DFT results

WSiGe in P3212 by r2SCAN → cell volume 127.6 Å³, number of formula units Z 3, volume per atom 14.18 Å³
CsCa4Bi3 in P4/mmm by PBE → cell volume 354.2 Å³, number of atoms in the cell 8, volume per atom 44.27 Å³
Sb$_2$Se$_2$Te in Cm by PET-OMat-S+D3(BJ) (machine-learned potential) → cell volume 280.1 Å³, number of formula units Z 2
Zr$_3$S$_2$Se$_2$Te$_2$ in P3m1 by rev-vdW-DF2 → cell volume 232.3 Å³, number of formula units Z 1